At the HSE06 hybrid DFT level, Ca2NbN3 (space group C2/c) shows a unit-cell volume (24 atoms) of 367.6 Å³.
According to r2SCAN meta-GGA, V<sub>2</sub>Al intermetallic (space group Cmcm) has a unit-cell volume of 166.2 Å³ and a number of atoms in the cell of 12.
At the DFT (PBEsol) level, RbCaCO3F (space group P-6m2) shows a unit-cell volume (7 atoms) of 103.8 Å³.
According to PBE+D3(BJ), BiSbNb2Cl16 (space group C2) has a unit-cell volume (Z = 2) of 1141 Å³.
According to r2SCAN meta-GGA, barium magnesium oxide (BaMgO<sub>2</sub>) (space group Pmma) (remark: doubtful: two programs disagree under PBEsol) has a unit-cell volume (Z = 2) of 149.5 Å³ and a volume per atom of 18.68 Å³.
At the DFT (PBE) level, Cd3SSe2 (space group P-3m1) shows a unit-cell volume of 136.4 Å³, a number of formula units Z of 1 and a volume per atom of 22.74 Å³.
According to r2SCAN meta-GGA, CsLaSe<sub>2</sub>O<sub>8</sub> (space group P-3m1) has a unit-cell volume of 260.1 Å³, a number of atoms in the cell of 12 and a volume per atom of 21.67 Å³.
At the DFT (PBEsol) level, Pb<sub>3</sub>SSe<sub>2</sub> (space group P-3m1) shows a unit-cell volume of 164.8 Å³ and a number of formula units Z of 1.
According to r2SCAN+rVV10, tetraindium triselenide (space group Pnnm) has a unit-cell volume (28 atoms) of 775.6 Å³.
At the r2SCAN+rVV10 level, CdIn<sub>2</sub>Sn intermetallic (space group P4/mmm) shows a unit-cell volume (Z = 1) of 100.3 Å³.
At the DFT (PBEsol) level, Pd<sub>2</sub>PtCu<sub>2</sub> intermetallic (space group Pm) shows a unit-cell volume of 135.1 Å³ and a number of formula units Z of 2.
According to r2SCAN meta-GGA, HfTiCN (space group P4/nmm) has a unit-cell volume (Z = 2) of 88.56 Å³ and a volume per atom of 11.07 Å³.
At the PET-OMat-S (machine-learned potential) level, Ag3AuSn (space group Cm) shows a unit-cell volume (Z = 2) of 191.2 Å³.
According to r2SCAN meta-GGA, Ti2RuO (space group P-6m2) has a unit-cell volume of 49.36 Å³, a number of formula units Z of 1 and a volume per atom of 12.34 Å³.
According to DFT (PBEsol), tin telluride (space group I4/mmm) has a unit-cell volume (Z = 4) of 251.4 Å³.
At the PET-OMat-S (machine-learned potential) level, Ca2VO4 (space group I4/mmm) shows a unit-cell volume (14 atoms) of 175.7 Å³ and a volume per atom of 12.55 Å³.
According to r2SCAN meta-GGA, Ta<sub>2</sub>WSiC<sub>4</sub> (space group P3m1) has a unit-cell volume (Z = 1) of 103.0 Å³.
At the DFT-LDA level, AlB<sub>2</sub>N<sub>3</sub> (space group Fmm2) shows a unit-cell volume of 251.9 Å³ and a number of atoms in the cell of 24.
According to r2SCAN meta-GGA, potassium barium copper sulfide (KBa<sub>3</sub>Cu<sub>8</sub>S<sub>8</sub>) (space group Pm) has a unit-cell volume of 380.8 Å³, a number of formula units Z of 1 and a volume per atom of 19.04 Å³.
At the DFT (PBEsol) level, iron disilicide (space group P6/mmm) shows a unit-cell volume of 37.86 Å³ and a number of atoms in the cell of 3.
According to r2SCAN meta-GGA, Er<sub>6</sub>Zn<sub>23</sub> intermetallic (space group Fm-3m) has a unit-cell volume of 1937 Å³ and a number of atoms in the cell of 116.
At the r2SCAN meta-GGA level, Ta (space group Im-3m) shows a unit-cell volume of 36.10 Å³ and a number of atoms in the cell of 2.
According to r2SCAN meta-GGA, body-centered cubic molybdenum has a unit-cell volume of 31.38 Å³ and a number of atoms in the cell of 2.
At the EAM (force field) level, PtCu3 (space group P4/nmm) shows a unit-cell volume (Z = 2) of 100.7 Å³.